DFT results

Calculations on Cr<sub>2</sub>O<sub>3</sub> (01-12) deposited on MnS (100) with r²SCAN+rVV10 with HSE06 band edges yield a VBO (film − the substrate) of -1.36 eV and a CBO (film − the substrate) of 0.37 eV.
Calculations on ZnSiAs<sub>2</sub> (110) deposited on MgSiAs<sub>2</sub> (110) with r²SCAN+rVV10 with dielectric-dependent hybrid r²SCAN band edges (remark: this method missed its lab check) yield a VBO (film − the substrate) of 0.47 eV and a CBO (film − the substrate) of 0.27 eV.
With r²SCAN+rVV10 with HSE06 band edges, we obtain for HfSiO<sub>4</sub> (100) deposited on Au<sub>2</sub>O<sub>3</sub> (100) a VBO (film − the substrate) of -1.98 eV and a CBO (film − the substrate) of 2.81 eV.
With r²SCAN+rVV10 with HSE06 band edges, we obtain for R-3m Ge4As2Te7(0001) on P3121 Te(10-10) a VBO (film − the substrate) of -0.0123 eV.
With HSE06 hybrid DFT, we obtain for P-4m2 CdZnTe2(112) [zincblende (110)] on I-42d AgGaTe2(110), fit 2 (remark: not checked against measurements) a VBO (film − the substrate) of -0.21 eV and a CBO (film − the substrate) of 0.26 eV.
With r²SCAN+rVV10 with HSE06 band edges, we obtain for BiFeO<sub>3</sub> (11-20) deposited on cubic PbTiO<sub>3</sub> (110) a VBO (film − the substrate) of -0.190 eV and a CBO (film − the substrate) of 0.483 eV.
With r²SCAN+rVV10 with HSE06 band edges, we obtain for Cs<sub>2</sub>HgO<sub>2</sub> (001) deposited on InP (110) a VBO (film − the substrate) of 0.975 eV and a CBO (film − the substrate) of 3.00 eV.
With r²SCAN+rVV10 with HSE06 band edges, we obtain for LaScO<sub>3</sub> (100) deposited on Pb<sub>2</sub>ZrTiO<sub>6</sub> (100) [perovskite (110)] a VBO (film − the substrate) of -0.74 eV.
With r²SCAN+rVV10 with HSE06 band edges, we obtain for Fm-3m BaS(100) on P63mc AlN(10-10) a VBO (film − the substrate) of 0.502 eV and a CBO (film − the substrate) of -2.08 eV.
With r²SCAN+rVV10 with HSE06 band edges, we obtain for R-3m TlErS2(0001) on Pn-3m SiC2N4(100) (remark: 4f levels left out) a VBO (film − the substrate) of 2.41 eV and a CBO (film − the substrate) of -1.34 eV.
With r²SCAN+rVV10 with HSE06 band edges, we obtain for hexagonal MoS<sub>2</sub> (0001) deposited on CoAsS (120) a VBO (film − the substrate) of 0.12 eV and a CBO (film − the substrate) of -0.22 eV.
Calculations on Cu<sub>2</sub>HgSiS<sub>4</sub> (010) deposited on GeSb<sub>2</sub>Te<sub>4</sub> (0001) with r²SCAN+rVV10 with HSE06 band edges yield a VBO (film − the substrate) of -1.24 eV.
With r²SCAN+rVV10 with HSE06 band edges, we obtain for FeGa<sub>3</sub> (001) deposited on NbFeSb (100) a VBO (film − the substrate) of 0.47 eV and a CBO (film − the substrate) of 0.14 eV.
With r²SCAN+rVV10 with HSE06 band edges, we obtain for PbSe (110) deposited on KAs (001) a VBO (film − the substrate) of -0.535 eV and a CBO (film − the substrate) of -1.57 eV.
With r²SCAN+rVV10 with HSE06 band edges, we obtain for Fm-3m NaCl(100) on P63/mmc MoSe2(0001) a VBO (film − the substrate) of -2.22 eV and a CBO (film − the substrate) of 3.06 eV.
Calculations on ZnSnAs<sub>2</sub> (101) deposited on ZnSnP<sub>2</sub> (101), fit 3 with r²SCAN+rVV10 (remark: not checked against measurements) yield a VBO (film − the substrate) of 0.38 eV and a CBO (film − the substrate) of -0.63 eV.